DFT results

formula & case & method & remark & defect formation energy ΔHD,q (q = +2, EF = EV) [eV] & defect formation energy ΔHD,q (q = +1, EF = EV) [eV] \\
\hline
triclinic silver dimolybdate & V(O), 2i, frac. coords. 0.17 0.05 0.67, atomic μ fixed by the host's decomposition phases & r²SCAN with HSE06 band edges & further charges may be stable & -1.15 & 0.68 \\